DFT results

hybrid DFT (HSE06) gives V3OF11 [P1] a magnitude of the largest V magnetic moment within atomic spheres of 0.75 Bohr magnetons.

DFT-PBEsol gives K4IBrCl2F4 [Amm2] (-4.5% biaxial strain in the (001) plane, other dimensions held) a calculated lowest direct bandgap of 1.901 eV.

r²SCAN+U gives Sr2Mn2SnO8 [C2/m] a B/G of 2.52, a compressional wave velocity of 6.19 km/s, a S-wave velocity V_S of 3.15 km/s, an average sound velocity of 3.53 km/s, a characteristic Debye temperature Θ of 443 K and a κ_L,min of 1.2 W m-1 K-1.

r²SCAN+U predicts that CrMoO3 [R-3] (at 600 K) has an intragranular κ_lat along the a axis (grain size 100 nm) of 8.0 W m-1 K-1, a lattice thermal conductivity κ_L of an individual 100 nm crystallite along the b axis of 8.0 W m-1 K-1 and a grain-interior phonon thermal conductivity parallel to c at 100 nm grain size of 9.6 W m-1 K-1.

r²SCAN+rVV10 predicts that Cs4U3PuS8 [R-3m] has a calculated band gap with SOC of 0.00 eV.

r²SCAN+rVV10 predicts that amorphous Ga-Bi-Te-O (cation ratio Ga:Bi:Te = 38:36:26) (remark: a learned potential made the glass; this method failed its lab check; its conductivities tend to be low) has a thermal conductivity (Allen-Feldman, 600 K) of 0.592 W m-1 K-1.

HSE06+D3(BJ) predicts that InGaSTe [P-3m1] (-0.5% biaxial strain in the (0001) plane) has a volume of 26.5 Å^3/atom.

DFT (r2SCAN) predicts that magnesium orthostannate (Mg2SnO4) [Pbam] (at 300 K) has a phonon frequency at 50% of cumulative κ_lat (grain size 100 nm) of 136 cm-1 and a phonon frequency at 90% of cumulative κ_lat (grain size 100 nm) of 340 cm-1.

DFT (r2SCAN) gives NbCo4Ga3 [R-3m] a V_zz at the Nb nucleus of 0.33 ×10²¹ V/m², a Nb quadrupolar asymmetry parameter η_Q of 0.00, a Nb NQCC (absolute value) of 2.58 MHz and a max. NQR freq. (Nb) of 0.430 MHz.

r²SCAN+U gives NaSr6Ni3O12 [R32] a largest atom-resolved magnetic moment of 1.52 Bohr magnetons, a saturation magnetic polarisation J_s of 0.04 T, a magnitude of the spin polarisation P at the Fermi energy of 99 % and an energy of the lowest non-ferromagnetic order relative to the ferromagnetic state of 9 meV per magnetic atom.

hybrid DFT (HSE06) gives BaBe2N2 [I4/mcm] a calculated VBM–CBM gap of 2.33 eV.

DFT-PBEsol predicts that MgZnSi2Sb3P [P1] (-0.8% uniaxial strain along [001]) has a wavenumber of the lowest-lying optical phonon at the Brillouin zone centre (negative if imaginary) of 51.02 cm-1.

r²SCAN+rVV10 gives Co(0001) (P63/mmc) on top of CsICl2(12-32) (R-3m) a shortest nearest-neighbour distance across the interface of 2.36 Å and a potential step due to the interface dipole of 1.01 eV.

DFT (r2SCAN) predicts that LaBiSnO6 [P-31c] has a hydrostatic pressure coefficient of the energy gap of 34.6 meV/GPa, a calculated V(dE_g/dV) of -4.25 eV and a bulk modulus B of 123 GPa.

hybrid DFT (HSE06) gives Va(N) in SrMg3TiN4 [I41/a] (site 16f at 0.08 0.08 0.69) a transition level ε(3+/2+) measured from the VBM of 0.65 eV, a transition level ε(3+/2+) measured down from the CBM of 2.94 eV, a transition level ε(2+/+) measured from the VBM of 1.29 eV, a transition level ε(2+/+) measured down from the CBM of 2.30 eV, a transition level ε(+/0) measured from the VBM of 2.36 eV and a transition level ε(+/0) measured down from the CBM of 1.24 eV.

DFT (r2SCAN) gives Zr3VRu4 [P4/mmm] a per-atom electron population of the occupied Zr(4d) states of 2.9, a zirconium 4d band centre (filled states only, Fermi level at zero) of -3.01 eV, a per-atom electron population of the occupied V(3d) states of 3.7, a vanadium 3d band centre (filled states only, Fermi level at zero) of -2.40 eV, a per-atom electron population of the occupied Ru(4d) states of 7.4 and a ruthenium 4d band centre (filled states only, Fermi level at zero) of -2.88 eV.

DFT (r2SCAN) gives FeIr4Al5 [P4/mmm] a DOS at the Fermi level (SOC included) of 0.15 per eV per atom and a cohesive energy E_c including the spin-orbit interaction of 5.68 eV atom⁻¹.

DFT (LDA) predicts that ullmannite-type IrBiTe (remark: doubtful: it includes the strain energy of another functional's geometry) has a formation energy of -0.25 eV atom⁻¹.

DFT (r2SCAN) gives Y2Ni4PdGa3 [P-4m2] a bare plasma frequency ω_pl of 4.04 eV, a v_F,rms of 4.70 ×10⁵ m/s, a ρλ of 15.0 ×10⁻¹⁶ Ω m², a minimum plasma frequency of 3.10 eV, a maximum Drude plasma frequency of 4.44 eV and a ρ × λ (best axis) of 12.5 ×10⁻¹⁶ Ω m².

DFT (r2SCAN) predicts that Mg2Ir3Al9 [Cmcm] has a position of the reflectivity dip of 440 nm and a reflectivity at the dip of 44 %.

DFT (LDA) predicts that InAlTe3 [P21/m] (+1.2% shear strain between [010] and [001]) has a calculated VBM–CBM gap of 0.43 eV.

DFT (r2SCAN) predicts that the (116) facet of D023 MnPd3 has a work function φ of 4.65 eV.

r²SCAN+rVV10 gives Ac2BiO2 [Cmcm] a net spin moment of 0.00 μB/atom.

r²SCAN+U+rVV10 predicts that TlBaCrCl6 [P-31c] has a volume of 29.7 Å^3/atom.